Computed values

TaCo₂B in P2₁/c, #14; HSE06 hybrid DFT; cell volume V (Z = 4): 167.2 Å³
Pr₂Rh₂Ge in C2/c, #15; r2SCAN meta-GGA; cell volume V (Z = 4): 428.6 Å³
manganese(II) oxide in P-62m, #189; PET-OMat-S (machine-learned potential); cell volume V (6 atoms): 75.35 Å³; volume per atom: 12.56 Å³
ferrous pseudobrookite (iron dititanate); HSE06 hybrid DFT; cell volume V: 366.7 Å³; number of formula units Z: 4
AgCd2GaS4 in Pmn21; DFT (PBEsol); cell volume V (Z = 2): 365.5 Å³
Re₂CoSn₃ in Cmmm, #65; DFT (PBEsol); cell volume V (Z = 2): 227.4 Å³
hexagonal palladium monotelluride; SCAN; cell volume V (Z = 2): 84.63 Å³
AgMg in R-3m, #166; MACE-MPA-0 (machine-learned potential); cell volume V (hexagonal axes): 114.1 Å³; number of atoms in the cell: 6
RuRh₄Al₅ in P4/m, #83; MACE-MPA-0 (machine-learned potential); cell volume V (10 atoms): 135.1 Å³; volume per atom: 13.51 Å³
CSi₄ in R-3m, #166; DFT-LDA; cell volume V (hexagonal axes, Z = 6): 460.0 Å³
V₂TaNbC₄ in Pmm2, #25; vdW-DF3-opt1; cell volume V (8 atoms): 80.29 Å³
CrNiSn in F-43m; DFT (PBEsol) (remark: not the ground state); cell volume V (12 atoms): 191.9 Å³
Eu₃Si₂As₄ in P2₁/c, #14; r2SCAN+rVV10; cell volume V: 884.2 Å³; number of atoms in the cell: 36; volume per atom: 24.56 Å³
Rb₄Ge(P₂Se₆)₂ in Pca2₁, #29; vdW-DF-cx; cell volume V (Z = 4): 2468 Å³
NbRu₄Zn₂Ge in P4/mmm, #123; DFT (PBEsol); cell volume V: 109.8 Å³; number of atoms in the cell: 8
germanium disulfide in Fdd2, #43; WC; cell volume V: 1997 Å³; number of atoms in the cell: 72
BaSr₃Pd in Pm-3m, #221; r2SCAN meta-GGA; cell volume V (Z = 1): 233.1 Å³
NbGa3 in I4/mmm; r2SCAN+rVV10; cell volume V: 124.2 Å³; number of atoms in the cell: 8; volume per atom: 15.52 Å³
NiSb2O4 in P42/mbc; HSE06 hybrid DFT; cell volume V: 424.8 Å³; number of formula units Z: 4
K₃SbO₄ in Imm2, #44; SevenNet-l3i5+D3(BJ) (machine-learned potential); cell volume V (Z = 2): 352.2 Å³; volume per atom: 22.01 Å³
K₃AuO₂ in Ibam, #72; r2SCAN meta-GGA; cell volume V (24 atoms): 489.9 Å³
Zr₂PbN in P6₃/mmc, #194; r2SCAN meta-GGA; cell volume V (Z = 2): 143.2 Å³
Ta₄N₅ in I4/m, #87; r2SCAN meta-GGA; cell volume V: 201.9 Å³; number of atoms in the cell: 18
Re2MoTe6 in C2/m; r2SCAN+rVV10; cell volume V (18 atoms): 452.9 Å³
TaOsAs in F-43m; r2SCAN meta-GGA; cell volume V (Z = 4): 214.6 Å³; volume per atom: 17.88 Å³
L21 Co₂TaGa; r2SCAN meta-GGA; cell volume V: 206.6 Å³; number of atoms in the cell: 16
distrontium germanide in Fm-3m, #225; r2SCAN+rVV10; cell volume V: 441.1 Å³; number of atoms in the cell: 12
TlErSe₂ in R-3m, #166; r2SCAN+rVV10; cell volume V (hexagonal axes): 334.8 Å³; number of formula units Z: 3
Mg2PbPBr3 in P4/mmm; DFT (PBE); cell volume V: 195.7 Å³; number of formula units Z: 1; volume per atom: 27.96 Å³
K3NbS4 in I-43m; HSE06 hybrid DFT; cell volume V: 476.2 Å³; number of atoms in the cell: 16
WFe3Pt12 in P4/mmm; r2SCAN meta-GGA; cell volume V (Z = 1): 237.4 Å³
Hf₂N₂S in P6₃/mmc, #194; DFT (PBEsol); cell volume V (10 atoms): 138.4 Å³